Compound; Symmetry; Functional; Result
NbWB; Cmcm; r2SCAN; computed band gap with spin-orbit coupling 0.00 eV
In3Ga12Sn; P4/mmm; r2SCAN; "unscreened plasma energy of free electrons 8.80 eV; least unscreened plasma energy over polarisations 6.96 eV; lowest plasmon 12.94 eV; plasmonic quality −ε1/ε2 at 633 nm 2.0; sunlight absorbed by an opaque piece 10 %; daylight through a 10 nm film 9 %"
CuSbF6; R-3; r2SCAN; energy of formation -2.18 eV per atom
VFeRuAl; F-43m; r2SCAN; "bulk over shear modulus 1.70; longitudinal sound speed 7.45 km/s; transverse sound speed 4.28 km/s; mean sound speed 4.75 km/s; Debye temperature 612 K; minimum lattice thermal conductivity 1.7 W/(m K)"